DFT results

formula; symmetry; case; functional; remark; magnetization M [μB/atom]; experiment
Mn₅AgI₁₂; C2/m; -; r²SCAN+U+rVV10; -; 1.33; -
BeZnGe2As4; I-4; -; r²SCAN; -; 0.00; -
Rb3MnCl7; P4/mbm; -; r²SCAN+U+rVV10; -; 0.27; -
CoPt; -; (10-10) film, about 9 Å thick, with Pd for the outermost Pt; HSE03; -; 1.21; -
In₂TeO₆; P4₂/mnm; -; r²SCAN; -; 0.00; -
Ni₅HgO₆; R3̄m; -; r²SCAN+U; -; 0.00; -
Ga₄Co₂FeMn; C2/m; -; r²SCAN; -; 0.00; -
TaMnBaN₃; I4mm; -; r²SCAN; -; 0.00; -
AlBe₂CuTe₄; I4̄2m; -; HSE06+D3; -; 0.00; -
MnK₄Cl₆; Im3̄m; -; r²SCAN+U+rVV10; -; 0.00; -
Rh₂Y₃Si₃; Cmcm; -; r²SCAN; -; 0.00; -
Ru₂CoSb; Fm3̄m; biaxial ε_∥ = +1%, (111) plane; HSE06; -; 0.56; -
Ir₃Mn; Pm3̄m; -; r²SCAN; -; 0.00; -
Ni3Pd4Cu2; C2/m; -; r²SCAN; -; 0.40; -
SnIn₂MnI₆; R3; -; r²SCAN+U+rVV10; -; 0.00; -
Ag₃Pd₁₂Rh; P4/mmm; -; r²SCAN; -; 0.31; -
VGa₄O₈; C2/m; -; r²SCAN+U; the magnetic order is undecided; 0.08; -
Sc₁₆Pt₁₅MnO₅₆; R3̄m; -; r²SCAN; the magnetic order is undecided; 0.03; -
BiGa₂Sb; I4̄2d; -; HSE06+D3; -; 0.00; -
MnGe; Pm3̄m; in the unit cell of MnSi; PBEsol; -; 0.00; "unstrained MnGe (B20, P213): saturation moment per atom 0.95 μB (in a saturating field, 5 K, approximate; field-induced technical saturation above about 13 T, helimagnet, magnetization curves)"
CoZrHf; Ima2; -; r²SCAN; -; 0.00; -
TiScS₃; C2/m; -; r²SCAN; -; 0.00; -
Zn₂Au₄Dy₃; Pnma; -; r²SCAN+rVV10; 4f moments left out; 0.00; -
Hf₈Sc₇Pb₆N₁₂; P3̄1m; -; r²SCAN; -; 0.00; -